r²SCAN+U+rVV10 gives monoclinic Fe₂UI₈ [No. 12] a unit cell volume of 885.3 Å³ and a number of formula units Z of 2.

GGA-PBEsol predicts that Na7LiSe4 [P-43m] has a unit cell volume of 299.6 Å³, a number of formula units Z of 1 and a volume per atom of 24.97 Å³.

PET-OMAD-S+D3(BJ) (machine-learned potential) gives monoclinic NaCuIn₂Se₂Te₂ [No. 5] a unit cell volume of 455.9 Å³ and a number of atoms in the cell of 16.

DFT-LDA predicts that tetragonal Mg₃Zn₂O₅ [No. 139] has a unit cell volume (20 atoms) of 187.3 Å³.

r²SCAN predicts that monoclinic Nb₂WO₈ [No. 8] has a unit cell volume (22 atoms) of 307.8 Å³ and a volume per atom of 13.99 Å³.

GGA-PBEsol predicts that monoclinic W₂TiC₂Si [No. 8] has a unit cell volume (Z = 2) of 143.6 Å³.

GGA-PBEsol predicts that orthorhombic Ga₂AlAs₃ [No. 22] has a unit cell volume of 439.4 Å³ and a number of atoms in the cell of 24.

r²SCAN gives orthorhombic Mg₂Pd₅Zn₃ [No. 65] a unit cell volume (20 atoms) of 290.0 Å³.

GGA-PBEsol gives monoclinic Zn₄SSe₃ [No. 8] a unit cell volume (16 atoms) of 345.0 Å³.

r²SCAN predicts that Fe2CoB2 [P4/mbm] has a unit cell volume of 86.70 Å³, a number of atoms in the cell of 10 and a volume per atom of 8.670 Å³.

GGA-PBEsol gives rutile VO₂ [No. 136] a unit cell volume (Z = 2) of 57.76 Å³.

r²SCAN gives Ga3AlO6 [C2/c] a unit cell volume (40 atoms) of 405.2 Å³.